RuO₂(100) (P4₂/mnm)/V(110) (Im-3m) stack by r2SCAN+rVV10 -> work of separation 6.05 J/m², shortest distance across 1.85 Å, contact potential 0.807 eV
SiGe(110) (F-43m)/HoNiSb(110) (F-43m) stack by r2SCAN+rVV10 -> work of separation 2.05 J/m², shortest distance across 2.26 Å